First-principles data

Crystal	Symmetry	Functional	Result
SrLa3Pt8	R3m	DFT (r2SCAN)	cell volume V (hexagonal axes) 717.5 Å³; number of atoms in the cell 36; volume per atom 19.93 Å³
Al<sub>2</sub>Ba<sub>2</sub>Cu	R-3m, rhombohedral	MACE-MPA-0 (machine-learned potential)	unit-cell volume (hexagonal axes) 514.8 Å³; number of formula units Z 3; volume per atom 34.32 Å³
BiCo7O12	Im-3	PBE+U	unit cell volume 374.0 Å³; number of atoms in the cell 40; volume per atom 9.350 Å³
Mg4ZnSe5	I-4m2	DFT (PBEsol)	cell volume 507.3 Å³; number of formula units Z 2
NaNH2	P4222	DFT (r2SCAN)	volume of the conventional unit cell 197.9 Å³; number of formula units Z 4
GePb6C6Sn	R3m	SevenNet-0 (machine-learned potential)	volume of the conventional unit cell (hexagonal axes, 42 atoms) 848.2 Å³
As<sub>2</sub>K<sub>3</sub>Na<sub>2</sub>Rb	P3m1, trigonal	r2SCAN+SOC	unit cell volume 265.8 Å³; number of atoms in the cell 8; volume per atom 33.23 Å³
ε-H<sub>2</sub>Ti	-	DFT-LDA	unit cell volume 40.88 Å³; number of atoms in the cell 6; volume per atom 6.813 Å³
Cl<sub>6</sub>Li<sub>2</sub>Se	C2, monoclinic	r2SCAN+rVV10	volume of the conventional unit cell 400.9 Å³; number of atoms in the cell 18
WMoNi2Si2	Cmc21	DFT (r2SCAN)	volume of the unit cell 290.9 Å³; number of formula units Z 4
zinc-blende CdS	F-43m	DFT-LDA	volume of the unit cell (8 atoms) 192.5 Å³; volume per atom 24.06 Å³
PbTe<sub>3</sub>Tl<sub>4</sub>	I4/mcm, tetragonal	LAK	unit-cell volume 1196 Å³; number of atoms in the cell 32
CN<sub>3</sub>Nb<sub>2</sub>W<sub>2</sub>	Amm2, orthorhombic	DFT (r2SCAN)	volume of the unit cell (Z = 2) 168.9 Å³; volume per atom 10.56 Å³
O<sub>6</sub>PbTiZn<sub>2</sub>	R3, rhombohedral	DFT (PBEsol)	unit-cell volume (hexagonal axes) 335.6 Å³; number of atoms in the cell 30
CrF<sub>12</sub>HfZr<sub>2</sub>	R-3m, rhombohedral	PET-OMat-S (machine-learned potential)	unit cell volume (hexagonal axes) 880.9 Å³; number of formula units Z 3
MgNOSc	P4/mmm, tetragonal	hybrid DFT (HSE06)	conventional cell volume 42.21 Å³; number of formula units Z 1
KB4N4	R3m	r2SCAN+rVV10	unit cell volume (hexagonal axes, Z = 3) 482.0 Å³
Cd<sub>2</sub>SSe<sub>2</sub>TeZn<sub>2</sub>	P3m1, trigonal	DFT (PBEsol)	unit cell volume 205.2 Å³; number of formula units Z 1
Hf2Mn	Fd-3m	DFT (r2SCAN)	cell volume (96 atoms) 1830 Å³
CdMnTeO6	P-31c	r2SCAN+U	conventional cell volume 214.6 Å³; number of atoms in the cell 18
Ag2VPO6	C2/m	DFT (PBEsol)	volume of the unit cell 487.7 Å³; number of formula units Z 4
Au<sub>3</sub>La<sub>2</sub>Sn<sub>6</sub>	I4mm, tetragonal	PET-OMat-S (machine-learned potential)	unit-cell volume (Z = 2) 581.6 Å³
CaF<sub>4</sub>Pb	P4/mmm, tetragonal	DFT-LDA	conventional cell volume 85.92 Å³; number of formula units Z 1
C<sub>2</sub>Cl<sub>4</sub>S<sub>2</sub>	P2<sub>1</sub>/c, monoclinic	r2SCAN+rVV10	unit cell volume 342.9 Å³; number of formula units Z 2; volume per atom 21.43 Å³
Cs4LiI5	R-3m	DFT (PBEsol)	unit cell volume (hexagonal axes) 1460 Å³; number of atoms in the cell 30
C<sub>17</sub>H<sub>23</sub>	P-3, trigonal	r2SCAN+rVV10	unit cell volume (80 atoms) 678.4 Å³; volume per atom 8.480 Å³
Cl<sub>4</sub>GaLi	C2/m, monoclinic	PBE+D3(BJ)	cell volume 252.8 Å³; number of atoms in the cell 12
monoclinic WReS4	C2/m	r2SCAN+D3(BJ)	unit cell volume 427.1 Å³; number of atoms in the cell 24
B2NP	R3m	DFT (PBEsol)	unit cell volume (hexagonal axes, 12 atoms) 104.6 Å³; volume per atom 8.718 Å³
pyrochlore Cd<sub>2</sub>O<sub>7</sub>Sb<sub>2</sub>	-	DFT (PBE)	volume of the unit cell (Z = 8) 1140 Å³
ordered Ba<sub>1.5</sub>Ca<sub>0.5</sub>Hg	P4/mmm, tetragonal	DFT (r2SCAN)	cell volume (6 atoms) 252.3 Å³
Ag<sub>3</sub>Au<sub>2</sub>Pd<sub>3</sub>	P4mm, tetragonal	EAM (force field)	unit cell volume 128.3 Å³; number of atoms in the cell 8